Calculated properties

r²SCAN run on V5Se8 (C2/m), (11-1) surface finished: adsorption energy E_ads of H at the r2SCAN level = 0.29 eV
HISS run on Ga7P2As5 (R3m) finished: calculated energy gap = 2.2 eV
r²SCAN run on Sc2PtGa3 (Pmm2) finished: color coordinate L* = 78, a* (CIELAB colour) = 1, b* = 4, chroma C* = 4
r²SCAN run on BiRe2O6 (C2/c) finished: Bi 6s partial density of states at the Fermi level per eV per Bi atom = 0.003, Bi 6p partial density of states at the Fermi level per eV per Bi atom = 0.074, Re 5d partial density of states at the Fermi level per eV per Re atom = 0.80, O 2p partial density of states at the Fermi level per eV per O atom = 0.088
r2SCAN with HSE06 band edges run on Ba4Nb2O9 (P63/m), La-on-Ba substitution (La_Ba), Wyck. 2b, frac. coords. 0 0 0 finished: zero-phonon energy for hole capture at a centre of charge -3 = 4.22 eV, Franck-Condon shift d_FC for capture of a hole by a center of charge -3 = 0.52 eV, ⟨ħω⟩ (h⁺ capture, initial q = -3) = 50 meV, PL peak position for radiative hole capture by the -3 charge state = 3.70 eV
PET-OMAD-S+D3(BJ) (machine-learned potential) run on InAsS4 (I-4) (remark: doubtful: it relaxed to a cell whose proportions differ from the given one's by over 8%; without LO-TO splitting) finished: maximum zone-center phonon frequency (no LO-TO splitting) = 402 1/cm
r2SCAN+rVV10 run on KSrCuBr4 (P21/m) finished: effective mass of electrons = 0.35 m0
HSE06 run on SrAg2SiSSe3 (P1) finished: effective mass of electrons = 0.21 m0
r2SCAN with HSE06 band edges run on Mg2GeSe4 (Pnma), Sb on Ge's site finished: zero-phonon energy for hole capture at a centre of charge 0 = 1.46 eV, Franck-Condon shift d_FC for capture of a hole by a center of charge 0 = 0.42 eV, ⟨ħω⟩ (h⁺ capture, initial q = 0) = 23 meV, Huang–Rhys factor (lower bound) for hole capture in the 0 charge state = 17.8, classical activation energy for non-radiative capture of a hole by the defect with charge 0 = 0.64 eV, PL peak position for radiative hole capture by the 0 charge state = 1.04 eV
r2SCAN+rVV10 run on KReBr6 (C2/c) finished: V/N = 30 Å³ per atom
r²SCAN run on EuPdTl2 (Cmcm) finished: net spin moment = 1.8 μB per atom
MACE-MPA-0 (machine-learned potential) run on AgSeO3 (P21/m), biaxially strained by +4.5% in the (001) plane finished: wavenumber of the lowest-lying optical phonon at the Brillouin zone centre (negative if imaginary) = -328.7 1/cm
r²SCAN run on Sc6Sn2CN (P4/mmm) finished: 11 component of the elastic stiffness tensor in Voigt notation = 232 GPa, 12 component of the elastic stiffness tensor in Voigt notation = 51.4 GPa, 13 component of the elastic stiffness tensor in Voigt notation = 51.7 GPa, 33 component of the elastic stiffness tensor in Voigt notation = 234 GPa, 44 component of the elastic stiffness tensor in Voigt notation = 84.0 GPa, 66 component of the elastic stiffness tensor in Voigt notation = 83.8 GPa
r2SCAN with HSE06 band edges run on CdGaON (Pca21), C-on-N substitution (C_N), chemical potential limit: equilibrium with host decomposition phases (remark: further charges may be stable) finished: formation energy (E_F = E_g/2) = 3.75 eV
r²SCAN run on Sc5Pt2 (Ibam) finished: absorptive part of the interband relative permittivity at 0.5 eV = 26, absorptive part of the interband relative permittivity at 0.75 eV = 30, absorptive part of the interband relative permittivity at 1 eV = 23, absorptive part of the interband relative permittivity at 1.25 eV = 27, absorptive part of the interband relative permittivity at 1.5 eV = 24, absorptive part of the interband relative permittivity at 2 eV = 17
r²SCAN run on BaPd2InGa (P4/nmm) finished: n(In 5p) per atom summed over filled states = 2.1, band center ε_5p − E_F of occupied In states = -2.79 eV, n(Ga 4s) per atom summed over filled states = 1.4, band center ε_4s − E_F of occupied Ga states = -6.34 eV, n(Ga 4p) per atom summed over filled states = 2.2, band center ε_4p − E_F of occupied Ga states = -2.47 eV
r²SCAN run on Y6Ru2In (Immm) finished: average interband ε₂ between 800 and 2500 nm = 35
HSE06 run on Mn2SiO4 (Pnma), (110) face, terminated by 2 O over SiO, from the bulk band edges finished: CBM depth below vacuum = 3.2 eV
r2SCAN+U run on Sr3LaMn4O10 (Pm) finished: 46 component of the elastic stiffness tensor in Voigt notation = -0.1 GPa
r²SCAN run on CaNb(BO3)2 (R-3) finished: average Bader volume of Ca = 11.9 Å^3, average Bader volume of Nb = 10.4 Å^3, average Bader volume of B = 1.6 Å^3, average Bader volume of O = 14.2 Å^3
r2SCAN+rVV10 run on orthorhombic PtSi(100)/cubic PtP2(100) interface finished: shortest interatomic distance across the interface = 2.21 Å, interfacial dipole = -0.30 eV
PET-MAD-S 1.6 (machine-learned potential) run on B6P2AsSb3 (P3m1) finished: V/N = 15 Å³ per atom
r²SCAN run on CaPtSbO6 (P-31c) finished: bulk modulus B_0 = 112 GPa
r²SCAN run on Zr4NbZn3 (P4/mmm) finished: √⟨v_F²⟩ = 3.60 10⁵ m/s, unscreened plasma frequency along a = 4.24 eV, intraband plasma frequency for b-axis polarisation = 4.24 eV, plasma frequency for light polarized along c = 2.27 eV
MACE-MPA-0 (machine-learned potential) run on TaPtNi2 (I4/mmm) (remark: without LO-TO splitting) finished: maximum zone-center phonon frequency (no LO-TO splitting) = 191 1/cm
r²SCAN run on ordered In0.5Ga0.5Sb (Pmn21), (110) face, 8.7 Å thick film finished: CBM depth below vacuum = 4.1 eV
r²SCAN run on Y3Pd2 (R-3) finished: number of interstitial electrons per formula unit = 0.04
OFR2 run on Ta3SBr7 (Cm), -1.5% [010] uniaxial strain finished: R at 589 nm = 25.96 %, index of refraction at 589 nm = 3.039, optical constant k at λ = 589 nm = 0.325, index of refraction at 193 nm = 2.620, optical constant k at λ = 193 nm = 1.372
r²SCAN run on Y2Mo4Cu3C3 (C2/c) finished: product of resistivity and electron mean free path along the least favourable axis = 36.3 ×10⁻¹⁶ Ω m²
MS2 run on Ca2NbBiO6 (R3) (remark: doubtful: it includes the strain energy of another functional's geometry) finished: formation energy from the elements = -2.6 eV/atom
HSE06+D3(BJ) run on Ti3S2Se4 (P3m1), biaxially strained by -1% in the (0001) plane finished: calculated energy gap = 0.0 eV
Stillinger-Weber (force field) run on Cd5HgSSe5 (R3) finished: bulk modulus B_0 = 54 GPa